Simulation summary

hafnium disulphide (HfS2) (R-3m) by r²SCAN with spin–orbit coupling (remark: The undoped crystal's own electrons and holes change the coefficient by 10 μV/K or more up to 10¹⁸ per cm³ at 900 K, and the second set's often at heavier doping and lower temperature too. Those values hang on the gap, and on giving electrons and holes the same relaxation time. r2SCAN usually makes a gap too narrow. HSE06 gives these bands a gap of 1.80 eV) -> undoped Seebeck coefficient α at 600 K (scattering rate ∝ DOS) -266 uV/K, undoped Seebeck coefficient α at 900 K (scattering rate ∝ DOS) -140 uV/K
MgSc2Y (I4/mmm) by DFT (r2SCAN) -> density of states at the Fermi level 0.79 per eV per atom
ordered Mg0.5Zn0.5S (Pmn21) by DFT (r2SCAN) -> static relative permittivity 7.4
Al4Ag3 (R-3m) by DFT (r2SCAN) -> hyperbolic window width 0.00 eV, interband ε2 averaged over 800–2500 nm 58
Ti3TaAl2C2 (P3m1) by DFT (r2SCAN) -> K0 162 GPa
sodium iodate (NaIO3) (Pnma), neutral vacancy on the O sublattice (V_O) (site 2 of 2), 40-atom simulation cell by hybrid DFT (HSE06) -> calculated width of the largest electronic gap close to EF 3.753 eV, calculated E_LUMO − E_HOMO 3.753 eV
Al4NiCe (Cmcm) by DFT (r2SCAN) -> electric field gradient Vzz at Ni 1.31 ×10²¹ V/m², electric field gradient asymmetry η at the nickel nucleus 0.87, Ni quadrupolar coupling magnitude 5.12 MHz, highest zero-field quadrupole resonance frequency of the Ni nuclei 2.86 MHz
CdKSb (P4/nmm) by HSE06 with spin–orbit coupling -> intrinsic carrier conc. (T = 300 K) 7.2e+17 cm⁻³, intrinsic carrier conc. (T = 600 K) 7.6e+18 cm⁻³, intrinsic carrier conc. (T = 900 K) 2.1e+19 cm⁻³
Ti5Ga2Al (I4/mmm) by DFT (r2SCAN) -> imaginary dielectric function ε2 (interband only) at 0.5 eV 55, imaginary dielectric function ε2 (interband only) at 0.75 eV 59, imaginary dielectric function ε2 (interband only) at 1 eV 54, imaginary dielectric function ε2 (interband only) at 1.25 eV 28, imaginary dielectric function ε2 (interband only) at 1.5 eV 26, imaginary dielectric function ε2 (interband only) at 2 eV 18
Nb4TaBa2O9 (P4/mmm) by DFT (r2SCAN) -> imaginary dielectric function ε2 (interband only) at 0.5 eV 0.96, imaginary dielectric function ε2 (interband only) at 0.75 eV 2.8, imaginary dielectric function ε2 (interband only) at 1 eV 6.0, imaginary dielectric function ε2 (interband only) at 1.25 eV 13, imaginary dielectric function ε2 (interband only) at 1.5 eV 13, imaginary dielectric function ε2 (interband only) at 2 eV 8.2
Hf3CuBi (C2/m) by DFT (r2SCAN) -> interband ε2 averaged over 800–2500 nm 32
copper aluminium diselenide (CuAlSe2) (P42/m), (001)-plane biaxial strain: +2.25%, cell clamped out of plane by hybrid DFT (HSE06) -> lowest q = 0 optical phonon frequency ν_opt (minus sign if imaginary) 58.74 cm-1